First-principles data

K2IrF6 (space group P-3m1) was studied in r²SCAN, where its energy above hull equals 0.0 meV/atom, its cohesive energy equals 3.99 eV/atom, its density equals 4.84 g/cm³, its formation energy with spin-orbit coupling equals -2.453 eV/atom and its cohesive energy with spin-orbit coupling equals 3.94 eV/atom.

Within r²SCAN+rVV10, C2H10K4N2OPbSe4 (space group P-1, triclinic) is found to have an energy above hull of 41 meV/atom, a cohesive energy of 3.53 eV/atom, a density of 3.13 g/cm³ and a formation energy with spin-orbit coupling of -0.655 eV/atom.